We ran r²SCAN on La2Pd5Cu5 (Pmmm) and found that its energy above the ground-state hull is 7 meV/atom, its atomization energy per atom is 4.49 eV/atom, its electronic density of states at the Fermi level N(E_F) is 0.37 per eV per atom, its bare Sommerfeld coefficient is 10.4 mJ/(mol K²) and its ρ is 9.24 g/cm3.
We ran r²SCAN on C2 Sc7 Sn3 (Cmmm) and found that its energy above the ground-state hull is 41 meV/atom, its atomization energy per atom is 5.27 eV/atom, its electronic density of states at the Fermi level N(E_F) is 0.42 per eV per atom, its bare Sommerfeld coefficient is 11.9 mJ/(mol K²), its ρ is 4.97 g/cm3 and its formation energy with SOC is -0.832 eV/atom.
We ran r2SCAN, quasi-harmonic to first order, at constant pressure, with the electrons' part, if any on HfNi5 (F-43m) and found that its C_p(300 K) from r2SCAN is 144.6 J/(mol K).
When Hf1 Mg1 Pd6 (P4/mmm) is calculated with r²SCAN, the energy above the ground-state hull is 0.0 meV/atom, the atomization energy per atom is 4.78 eV/atom, the electronic density of states at the Fermi level N(E_F) is 0.64 per eV per atom, the bare Sommerfeld coefficient is 12.08 mJ/(mol K²), the ρ is 11.25 g/cm3 and the formation energy with SOC is -0.695 eV/atom.